With r2SCAN+rVV10, we obtain for KSn2Se4 (Cm) an average Bader volume of K of 23.1 Å3, an average Bader volume of Sn of 23.3 Å3 and an average Bader volume of Se of 38.9 Å3. Calculations on tetragonal Sc₁₂MgAl₃ (P4/mmm) with DFT (r2SCAN) yield an average Bader volume of Sc of 17.7 Å3, an average Bader volume of Mg of 30.5 Å3 and an average Bader volume of Al of 37.2 Å3. With DFT (r2SCAN), we obtain for rhombohedral Lu(OH)₃ (R3̄) an average Bader volume of Lu of 12.1 Å3, an average Bader volume of O of 16.5 Å3 and an average Bader volume of H of 1.8 Å3. Calculations on monoclinic Ca₅NpN₅ (C2/m) with DFT (r2SCAN) yield an average Bader volume of Ca of 13.4 Å3, an average Bader volume of Np of 15.7 Å3 and an average Bader volume of N of 17.2 Å3. Calculations on orthorhombic K₂As₃ (Fmmm) with r2SCAN+rVV10 yield an average Bader volume of K of 22.5 Å3 and an average Bader volume of As of 36.3 Å3. With r2SCAN+U, we obtain for monoclinic KV(CO₃)(PO₄) (P2₁) an average Bader volume of K of 21.3 Å3, an average Bader volume of V of 7.0 Å3, an average Bader volume of C of 3.1 Å3, an average Bader volume of P of 2.7 Å3 and an average Bader volume of O of 15.5 Å3. With DFT (r2SCAN), we obtain for cubic Sr₂YIrO₆ (Fm3̄m) an average Bader volume of Sr of 17.5 Å3, an average Bader volume of Y of 11.4 Å3, an average Bader volume of Ir of 10.7 Å3 and an average Bader volume of O of 13.7 Å3. With DFT (r2SCAN), we obtain for SrAg2In2 (C2/m) an average Bader volume of Sr of 21.5 Å3, an average Bader volume of Ag of 25.9 Å3 and an average Bader volume of In of 28.0 Å3. Calculations on Cs2LiAl3F12 (R-3m) with DFT (r2SCAN) yield an average Bader volume of Cs of 34.4 Å3, an average Bader volume of Li of 3.1 Å3, an average Bader volume of Al of 3.0 Å3 and an average Bader volume of F of 13.7 Å3. With DFT (r2SCAN), we obtain for YMgInGe2 (P3m1) an average Bader volume of Y of 16.9 Å3, an average Bader volume of Mg of 6.9 Å3, an average Bader volume of In of 25.5 Å3 and an average Bader volume of Ge of 33.8 Å3. Calculations on tetragonal Ac₂Sc₂Ge₂C (I4/mmm) with DFT (r2SCAN) yield an average Bader volume of Ac of 29.1 Å3, an average Bader volume of Sc of 11.2 Å3, an average Bader volume of Ge of 37.2 Å3 and an average Bader volume of C of 17.5 Å3. Calculations on cubic perovskite SrTaO₃ (Pm3̄m) with DFT (r2SCAN) yield an average Bader volume of Sr of 16.5 Å3, an average Bader volume of Ta of 9.8 Å3 and an average Bader volume of O of 13.1 Å3. Calculations on rhombohedral Zr₃Co₈Cu (R3m) with DFT (r2SCAN) yield an average Bader volume of Zr of 13.4 Å3, an average Bader volume of Co of 13.3 Å3 and an average Bader volume of Cu of 13.7 Å3. With DFT (r2SCAN), we obtain for TbCuAl (P-62m) an average Bader volume of Tb of 17.7 Å3, an average Bader volume of Cu of 22.7 Å3 and an average Bader volume of Al of 16.6 Å3. Calculations on cubic NbFeIrGa (F4̄3m) with DFT (r2SCAN) yield an average Bader volume of Nb of 12.7 Å3, an average Bader volume of Fe of 12.2 Å3, an average Bader volume of Ir of 20.5 Å3 and an average Bader volume of Ga of 12.4 Å3. With r2SCAN+rVV10, we obtain for tetragonal BaCuBi₂ (P4/nmm) an average Bader volume of Ba of 28.1 Å3, an average Bader volume of Cu of 16.8 Å3 and an average Bader volume of Bi of 38.2 Å3.